First-principles data

Compound, Symmetry, Case, Method, Result
rhombohedral InSnBi7, "R-3m, No. 166", -, r2SCAN, net moment 0.0 μB/atom
monoclinic CsRbCr2Cl6, "P2_1, No. 4", -, r²SCAN+rVV10, net moment 0.0 μB/atom
rhombohedral InAlNSb, "R3m, No. 160", with the lattice vectors of InGaNSb, r2SCAN, density of states within about 0.2 eV of the Fermi level 0.172 states/eV per atom
tetragonal Ag2CdTiS4, "I-4, No. 82", -, r²SCAN+rVV10, net moment 0.0 μB/atom
tetragonal ordered Zr0.5Ti0.5C, "P4/nmm, No. 129", "superlattice, 2/2 stacking", PET-OMat-S (machine-learned potential), energy of formation -0.8 eV/atom
orthorhombic tantalum iridium telluride, "Pmn2_1, No. 31", "atomically thin sheet, 2 layers thick", r²SCAN+D3(BJ), cleavage energy 0.4 J/m2
trigonal B2NP, "P3m1, No. 156", -, PET-OMat-S (machine-learned potential), volume 9 Å³/atom
YBeZrN3, Cmcm, -, r2SCAN, volume 12 Å³/atom